According to r2SCAN+rVV10, SrCa<sub>2</sub>BiP (P4/mmm) has a bulk over shear modulus of 1.36, a longitudinal sound speed of 4.34 km/s, a transverse sound speed of 2.65 km/s, a mean sound speed of 2.92 km/s, a Debye temperature of 270 K and a minimum lattice thermal conductivity of 0.52 W/(m K).
At the r2SCAN+rVV10 level, Sc<sub>6</sub>Sn<sub>2</sub>BiTe<sub>3</sub> (C2/m) shows an absorption of a small sphere in water (400 to 700 nm) of 15 μm²/μm³ and an absorption of a small sphere in water (700 to 1350 nm) of 5.6 μm²/μm³.
At the r2SCAN meta-GGA level, Zr<sub>2</sub>Cu (I4/mcm) shows a unscreened plasma energy of free electrons of 3.65 eV, a least unscreened plasma energy over polarisations of 3.55 eV, a lowest plasmon of 16.02 eV, a plasmonic quality −ε1/ε2 at 633 nm of 0.51, a sunlight absorbed by an opaque piece of 34 % and a daylight through a 10 nm film of 26 %.
According to r2SCAN meta-GGA, the neutral O vacancy (V<sub>O</sub>) in SnGeO<sub>4</sub> (Cmmm) (site 4h at 0.21 0 0.5, O-rich) has a unrelaxed formation energy of 4.62 eV and a change of net moment of 0.0 μB.
At the r2SCAN, with independent particles level, Pu6Tl2C (Fm-3m) shows a film's extinction coefficient k at 365 nm of 2.15 and a film's refractive index n at 365 nm of 2.36.
According to r2SCAN meta-GGA, Au<sub>2</sub>Ge<sub>3</sub> (P6<sub>3</sub>/mmc) has a reflectance (450 nm) of 70 %, a reflectance (550 nm) of 74 %, a reflectance (633 nm) of 75 % and a reflectance (650 nm) of 74 %.
According to r2SCAN meta-GGA, Nb<sub>4</sub>AlSb<sub>2</sub> (I4/mcm) has an elastic constant (C11) of 205 GPa, an elastic constant (C12) of 77.2 GPa, an elastic constant (C13) of 72.9 GPa, an elastic constant (C33) of 295 GPa, an elastic constant (C44) of 77.8 GPa and an elastic constant (C66) of 83.1 GPa.
At the r2SCAN meta-GGA level, LaAu<sub>3</sub>Ga<sub>7</sub> (R-3c) shows an interband ε2 (3 eV) of 18 and an interband ε2 (5 eV) of 5.8.
At the r2SCAN+rVV10 level, C<sub>3</sub>H<sub>7</sub>O<sub>2</sub>N (P-1) shows an electrons per atom (filled shells, C 2p) of 2.6, a band centre from the valence band top (filled shells, C 2p) of -4.16 eV, an electrons per atom (filled shells, H 1s) of 0.7, a band centre from the valence band top (filled shells, H 1s) of -4.74 eV, an electrons per atom (filled shells, O 2p) of 4.6 and a band centre from the valence band top (filled shells, O 2p) of -2.94 eV.
At the r2SCAN+rVV10 level, Sr<sub>2</sub>AgPbCl<sub>8</sub> (P-1) shows an electron density of states mass of 7.3 m_e, an effective density of conduction states at 300 K of 4.9e+20 per cm³, a distance to the next conduction band of its spin of 3.11 eV, a hole mass of 26 m_e, a hole density of states mass of 12 m_e and an effective density of valence states at 300 K of 1e+21 per cm³.
At the r2SCAN meta-GGA level, Y<sub>2</sub>Ru<sub>5</sub>Ga<sub>9</sub> (I4/mmm) (remark: metallic, and in good metals electrons carry most of the heat) shows a bulk over shear modulus of 1.77, a longitudinal sound speed of 5.55 km/s, a transverse sound speed of 3.15 km/s, a mean sound speed of 3.50 km/s, a Debye temperature of 416 K and a minimum lattice thermal conductivity of 1.0 W/(m K).
According to r2SCAN meta-GGA, a (10-13) slab of CePdAs (P6<sub>3</sub>/mmc) has a surface energy of 1.15 J/m².